Computed values

DFT-PBE gives LaNi2P2 (I4/mmm) a conventional cell volume of 155.6 Å³, a number of formula units Z of 2 and a volume per atom of 15.56 Å³.

DFT-PBE predicts that orthorhombic CuPbAlAs2 (Pmmm, No. 47) has a conventional cell volume (Z = 1) of 133.1 Å³.

DFT-r2SCAN predicts that monoclinic Si2GeSn (P2/m, No. 10) has a conventional cell volume of 193.2 Å³ and a number of formula units Z of 2.

r2SCAN+rVV10 predicts that tetragonal Hg2GeS2 (P-4m2, No. 115) has a conventional cell volume of 123.8 Å³ and a number of atoms in the cell of 5.

r2SCAN+rVV10 predicts that rhombohedral SrScBi2 (R-3m, No. 166) has a conventional cell volume (hexagonal axes) of 387.7 Å³, a number of atoms in the cell of 12 and a volume per atom of 32.31 Å³.

r2SCAN+rVV10 gives rhombohedral FrCeSe2 (R-3m, No. 166) a conventional cell volume (hexagonal axes) of 429.6 Å³ and a number of atoms in the cell of 12.

r2SCAN+rVV10 predicts that rhombohedral TaMo2Ni (R-3m, No. 166) has a conventional cell volume (hexagonal axes, 12 atoms) of 181.3 Å³.

DFT (LDA) gives trigonal BaSrPd2Zn2 (P-3m1, No. 164) a conventional cell volume of 140.0 Å³ and a number of formula units Z of 1.

r2SCAN+rVV10 predicts that triclinic Hg3MoO6 (P-1, No. 2) has a conventional cell volume of 302.6 Å³ and a number of formula units Z of 2.

DFT-r2SCAN gives orthorhombic Ga5As4Bi (Imm2, No. 44) a conventional cell volume of 487.7 Å³, a number of atoms in the cell of 20 and a volume per atom of 24.38 Å³.

HSEsol predicts that Lu2MoO6 (C2/c) has a conventional cell volume (72 atoms) of 856.8 Å³.

r2SCAN+rVV10 gives NaTl2SbCl6 (P21/c) a conventional cell volume (Z = 2) of 561.2 Å³.

DFT-r2SCAN predicts that orthorhombic RbTa3O6(TeO3)2 (Pbcm, No. 57) has a conventional cell volume (72 atoms) of 1046 Å³.

SevenNet-l3i5 (machine-learned potential) predicts that tetragonal SrCdPb2S6 (I-42m, No. 121) has a conventional cell volume (Z = 2) of 561.1 Å³ and a volume per atom of 28.05 Å³.

PET-OMAD-S (machine-learned potential) predicts that tetragonal Sc2Ru (P4/mmm, No. 123) has a conventional cell volume (Z = 2) of 112.5 Å³ and a volume per atom of 18.75 Å³.

WC gives monoclinic RbSiH3 (P21/m, No. 11) a conventional cell volume of 169.9 Å³ and a number of formula units Z of 2.

DFT-r2SCAN predicts that orthorhombic SrAl3 (Cmcm, No. 63) has a conventional cell volume of 385.0 Å³ and a number of formula units Z of 4.

r2SCAN0 gives cubic Ba3SiO5 (Pa-3, No. 205) a conventional cell volume of 1240 Å³ and a number of atoms in the cell of 72.

r2SCAN+D3(BJ) gives Mo2VReS8 (Imm2) a conventional cell volume of 420.6 Å³, a number of formula units Z of 2 and a volume per atom of 17.52 Å³.

DFT-r2SCAN predicts that tetragonal Ba3In2 (P43212, No. 96) has a conventional cell volume (20 atoms) of 844.6 Å³ and a volume per atom of 42.23 Å³.

DFT-r2SCAN predicts that rhombohedral MgLa2HfO6 (R-3, No. 148) has a conventional cell volume (hexagonal axes, Z = 3) of 392.1 Å³.

DFT-PBE gives tetragonal LiFeF4 (I41/amd, No. 141) (remark: not the ground state) a conventional cell volume of 282.2 Å³ and a number of formula units Z of 4.

PET-OMAD-S (machine-learned potential) predicts that Ti3W3Si4 (Amm2) has a conventional cell volume (Z = 2) of 285.6 Å³.

DFT-r2SCAN gives TaNbV10 (C2/m) a conventional cell volume of 338.7 Å³, a number of formula units Z of 2 and a volume per atom of 14.11 Å³.

r2SCAN+rVV10 gives two-layer pseudowollastonite (CaSiO3) (C2/c) a conventional cell volume (Z = 12) of 782.4 Å³.

GFN1-xTB (tight binding) predicts that rhombohedral WPtS4 (R3m, No. 160) (remark: doubtful: it relaxed to a cell whose proportions differ from the given one's by over 8%) has a conventional cell volume (hexagonal axes, 18 atoms) of 293.2 Å³ and a volume per atom of 16.29 Å³.

DFT-HSE06 gives AuAgCl6 (R-3) a conventional cell volume (hexagonal axes) of 607.9 Å³, a number of atoms in the cell of 24 and a volume per atom of 25.33 Å³.

vdW-DF gives tetragonal Mg2NbPd3 (P4/mmm, No. 123) a conventional cell volume (Z = 1) of 100.5 Å³.

DFT-r2SCAN gives tetragonal Pb8Te (I4/mmm, No. 139) a conventional cell volume of 561.8 Å³, a number of atoms in the cell of 18 and a volume per atom of 31.21 Å³.

r2SCAN+D3(BJ) predicts that BiAlSe3 (R3m) has a conventional cell volume (hexagonal axes) of 372.7 Å³ and a number of atoms in the cell of 15.

SCAN gives D022 NbAl3 (I4/mmm, No. 139) a conventional cell volume of 125.4 Å³ and a number of atoms in the cell of 8.

DFT-PBEsol predicts that Y3ZnIn2 (P4/mmm) has a conventional cell volume of 145.4 Å³ and a number of formula units Z of 1.